With hybrid DFT (HSE06), we obtain for Li3DySb2 (P-3m1) an intrinsic thermopower at 300 K of 5 μV/K, an intrinsic thermopower at 600 K of -7 μV/K and an intrinsic thermopower at 900 K of -12 μV/K.
With r2SCAN + spin-orbit coupling, we obtain for beta-BaZn2As2 (I4/mmm) (remark: The undoped crystal's own electrons and holes change the coefficient by 10 μV/K or more up to 10¹⁹ per cm³ at 300 K, up to 10²⁰ at 600 K and up to 10²⁰ at 900 K, and the second set's often at heavier doping and lower temperature too. Those values, of which some even have their sign reversed, hang on the overlap, and on giving electrons and holes the same relaxation time. r2SCAN can close a real gap. HSE06 gives these bands a gap of 0.27 eV) an intrinsic thermopower at 300 K of -16 μV/K, an intrinsic thermopower at 600 K of -31 μV/K and an intrinsic thermopower at 900 K of -36 μV/K.